Computed values

With r²SCAN, we obtain for amorphous Si0.65Ba0.26Al0.09O0.45N0.83 (remark: a learned potential made the glass) a static dielectric constant ε_0 of 10.044.